crystal & space group & functional & birefringence δ & refractive index (RI) \\
\hline
NaZnP & P6₃/mmc & r²SCAN, of the electrons alone, at long wavelengths & 0.601 & 2.818 \\